Calculations on MnFeNiGa (No. 216) with TM yield a unit cell volume (Z = 4) of 183.5 Å³ and a volume per atom of 11.47 Å³.

Calculations on GeSiO4 (No. 5) with rigid-ion Morse (force field) yield a unit-cell volume of 423.4 Å³ and a number of atoms in the cell of 24.